monoclinic InTaO₄ (010)/ferroelectric orthorhombic HfO₂ (100) interface / r2SCAN+rVV10 with HSE06 band edges / valence offset (film less substrate) -0.13 eV / conduction offset (film less substrate) -0.81 eV
chalcopyrite InGaSb₂, hole transport / HSE06 + SOC / Seebeck coefficient at 600 K (doping 1e+18 per cm³) 447 μV/K / Seebeck coefficient at 600 K (doping 1e+19 per cm³) 293 μV/K / Seebeck coefficient at 600 K (doping 1e+20 per cm³) 126 μV/K
substitutional Te on the Ge site at the GeO₂/Ge(001) interface, 1.55×10¹⁴ per cm² / r²SCAN (remark: energies inside the oxide are probably several eV too high; a lone dopant may differ; an idealized interface; this method failed its lab check) / energy relative to the main interface site (in place of Ge, in the interior of GeO2) 2.35 eV / energy relative to the main interface site (in place of O, in the interior of GeO2) -0.20 eV
HfZr5Ru4 (P4/mmm) / r²SCAN / plasma frequency 3.60 eV / rms Fermi velocity 4.67 ×10⁵ m/s / resistivity times mean free path 19.5 ×10⁻¹⁶ Ω m² / lowest plasma frequency 2.90 eV / highest plasma frequency 3.90 eV / resistivity times mean free path along best axis 16.5 ×10⁻¹⁶ Ω m²